Calculated properties

| Compound | Space group | Method | Result |
|---|---|---|---|
| V3Fe | Pm-3n | AM05 | cell volume V (8 atoms) 96.67 Å³ |
| Ta5Ru6Pt | Immm | SevenNet-l3i5 (machine-learned potential) | unit-cell volume (24 atoms) 379.8 Å³ |
| GaN | P42/mnm | PET-OMAD-S (machine-learned potential) | unit cell volume 95.30 Å³; number of formula units Z 4; volume per atom 11.91 Å³ |
| TiVAl | P6_3/mmc | r2SCAN | unit cell volume (Z = 2) 93.36 Å³ |
| Pb3(BO3)2 | C2/m | r2SCAN+rVV10 | cell volume V (Z = 2) 325.4 Å³ |
| RbCaAlF6 | F-43m | r2SCAN | volume of the unit cell 544.0 Å³; number of formula units Z 4 |
| BaAg2GeS3Se | P2_1 | HSE06 | unit cell volume (16 atoms) 398.1 Å³ |
| HgNbSe3 | P4/nmm | r2SCAN+rVV10 | unit cell volume 243.7 Å³; number of formula units Z 2 |
| Y8GeSi7 | C2 | r2SCAN | unit cell volume 699.5 Å³; number of formula units Z 2 |
| LiHfCu4 | F-43m | PBEsol | volume of the unit cell (24 atoms) 321.1 Å³ |
| Ruddlesden–Popper Sr3Ti2O7 | I4/mmm | r2SCAN | volume of the conventional unit cell (Z = 2) 309.8 Å³ |
| CaPd4In2Sn | R-3m | PBEsol | unit cell volume (hexagonal axes) 432.5 Å³; number of formula units Z 3; volume per atom 18.02 Å³ |
| ilmenite CdSnO3 | R-3 | SevenNet-0 (machine-learned potential) | conventional cell volume (hexagonal axes) 407.9 Å³; number of atoms in the cell 30 |
| Co2WSi2 | Fmmm | mBEEF | volume of the unit cell 236.9 Å³; number of atoms in the cell 20 |
| 1T-NbSe2 | P-3m1 | r2SCAN+rVV10 | unit cell volume 66.09 Å³; number of atoms in the cell 3 |
| MgNiFe2O6 | P-3m1 | r2SCAN+U | volume of the unit cell (Z = 1) 102.1 Å³ |
| V3Ru4Ni | I4/mmm | PBEsol | cell volume 205.6 Å³; number of atoms in the cell 16 |
| CmHfTa3C5 | P6_3mc | r2SCAN | cell volume V 244.6 Å³; number of atoms in the cell 20; volume per atom 12.23 Å³ |
| In3GaAs2Bi2 | R3m | LDA | volume of the conventional unit cell (hexagonal axes) 740.8 Å³; number of formula units Z 3 |
| Mn2As3P5 | P1 | r2SCAN | unit cell volume 157.6 Å³; number of formula units Z 1; volume per atom 15.76 Å³ |
| Ti6AuSn | Pm-3 | r2SCAN | cell volume (Z = 1) 136.9 Å³ |
| MgO | - | PBE+D3 | cell volume V (8 atoms) 75.21 Å³ |
| ZnIn2S4 | P63mc | r2SCAN+D3(BJ)-ATM | unit cell volume (14 atoms) 319.2 Å³; volume per atom 22.80 Å³ |
| AgCuHgGeS4 | I-4 | rSCAN | cell volume (Z = 2) 343.6 Å³ |